Calculations on rock-salt NaF in Fm3̄m with PET-OMAD-S (machine-learned potential) yield a unit cell volume (Z = 4) of 100.4 Å³.
Calculations on Cs₂KAc₃Te₆ in C2/m with PET-MAD-S 1.6 (machine-learned potential) yield a unit cell volume (24 atoms) of 1055 Å³.
With DFT-LDA, we obtain for SnTe in Pnma a unit cell volume of 240.3 Å³ and a number of atoms in the cell of 8.
With WC, we obtain for NbPdAg in I4mm a unit cell volume (6 atoms) of 97.48 Å³.
With GFN1-xTB (tight binding), we obtain for 4H-GeC a unit cell volume (Z = 4) of 99.40 Å³ and a volume per atom of 12.43 Å³.
Calculations on ZrPd in Cmcm with revTPSS yield a unit cell volume (Z = 4) of 148.3 Å³ and a volume per atom of 18.54 Å³.
With r2SCAN meta-GGA, we obtain for LaTmSiO₅ in C2/c a unit cell volume (Z = 8) of 898.6 Å³ and a volume per atom of 14.04 Å³.
With HSE06 hybrid DFT, we obtain for KMnMoO₄F in C2/c a unit cell volume of 510.7 Å³ and a number of atoms in the cell of 32.
Calculations on B₂NP in P4̄m2 with DFT (PBEsol) yield a unit cell volume of 34.43 Å³ and a number of formula units Z of 1.
With DFT (PBE), we obtain for GaAlN₂ in R3̄m a unit cell volume (hexagonal axes) of 110.4 Å³ and a number of atoms in the cell of 12.
With PET-OMAD-S (machine-learned potential), we obtain for Ag4Br3Cl in Pm-3m a unit cell volume of 177.8 Å³ and a number of formula units Z of 1.
Calculations on WSSe in P-3m1 with GFN1-xTB (tight binding) yield a unit cell volume (6 atoms) of 107.7 Å³.
Calculations on Mg₄Nb₂O₉ in P3̄c1 with r2SCAN meta-GGA yield a unit cell volume (30 atoms) of 322.8 Å³ and a volume per atom of 10.76 Å³.
Calculations on Ru₂RhAl₃ in Pmmm with PET-OMat-S (machine-learned potential) yield a unit cell volume of 162.3 Å³, a number of formula units Z of 2 and a volume per atom of 13.52 Å³.
Calculations on K₂AgSb in Cmcm with DFT-LDA yield a unit cell volume (16 atoms) of 489.6 Å³.
Calculations on Cr₃Te₂Se in P6̄m2 with SevenNet-l3i5 (machine-learned potential) yield a unit cell volume of 132.7 Å³ and a number of atoms in the cell of 6.
With r2SCAN meta-GGA, we obtain for SrVO3 in P21/m a unit cell volume (Z = 2) of 151.3 Å³.
Calculations on SrAuPb2Ge in I4mm with r2SCAN meta-GGA yield a unit cell volume of 276.8 Å³ and a number of formula units Z of 2.
Calculations on TiSiO₄ in Pmma with r2SCAN meta-GGA yield a unit cell volume (Z = 2) of 243.8 Å³.
With DFT (PBEsol), we obtain for Pd₃Au₄ in Immm a unit cell volume of 222.5 Å³ and a number of atoms in the cell of 14.
With DFT (PBEsol), we obtain for BaZrTi₂O₇ in C2 a unit cell volume of 332.8 Å³, a number of formula units Z of 2 and a volume per atom of 15.13 Å³.
With HSE06 hybrid DFT, we obtain for HfTiSi2O8 in Imm2 a unit cell volume (24 atoms) of 229.2 Å³ and a volume per atom of 9.549 Å³.
With CHGNet 0.3.0+D3(BJ) (machine-learned potential), we obtain for MnBi2Se2Te2 in R-3m a unit cell volume (hexagonal axes) of 579.7 Å³, a number of atoms in the cell of 21 and a volume per atom of 27.60 Å³.
Calculations on C6H4SBr2 in P21/c with r2SCAN+rVV10 yield a unit cell volume (Z = 4) of 724.9 Å³ and a volume per atom of 13.94 Å³.
With SOGGA, we obtain for HfZr₃Ti₃In in P3m1 a unit cell volume of 317.2 Å³, a number of formula units Z of 2 and a volume per atom of 19.83 Å³.
Calculations on CdZnSe₂ in P4̄m2 with PET-OMat-S (machine-learned potential) yield a unit cell volume of 106.5 Å³ and a number of atoms in the cell of 4.
Calculations on Co₃Fe in Pm3̄m with DFT (PBEsol) yield a unit cell volume (Z = 1) of 42.42 Å³.
With PET-OMat-S (machine-learned potential), we obtain for RbAu₃Se₂ in P3̄m1 a unit cell volume of 193.4 Å³ and a number of atoms in the cell of 6.
With Stillinger-Weber (force field), we obtain for Cd6ZnS3Te4 in R3m a unit cell volume (hexagonal axes, 42 atoms) of 1219 Å³.
With rigid-ion Morse (force field), we obtain for SiO₂ in I4/m a unit cell volume of 256.1 Å³ and a number of atoms in the cell of 24.
Calculations on NaLaCu2P2 in P63/mmc with r2SCAN meta-GGA yield a unit cell volume of 229.3 Å³ and a number of formula units Z of 2.
Calculations on Sn₃Si₅ in I4̄2m with r2SCAN+rVV10 yield a unit cell volume of 401.8 Å³, a number of formula units Z of 2 and a volume per atom of 25.11 Å³.